First-principles data

Crystal	Space group	Theory	Remark	net magnetisation per formula unit [Bohr magnetons]
PbRuO3	Pm-3m	r²SCAN	another spin order may be lower	2.12
Cu2BiMn3O8	P31c	r²SCAN	another spin order may be lower	10.00
NOI	C2/m	r2SCAN+rVV10	-	0.00
Cd6SnSe8	F-43m	r2SCAN+rVV10	-	0.00
MnFe2In3O9	Cmcm	r2SCAN+U	-	4.00
CrHf2N4	Fd-3m	r²SCAN	-	0.00
anticotunnite Li2S	-	r²SCAN	-	0.00
In2CuCrS4	Amm2	HSEsol	another spin order may be lower	4.95
Lu2AlSi2	Immm	PBE	-	0.00
CoAu	P4/mmm	PBE	another spin order may be lower	1.72
D024 TiPd3	P63/mmc	r²SCAN	-	0.00
TiFe6Co3	P4/mmm	PBE	-	19.11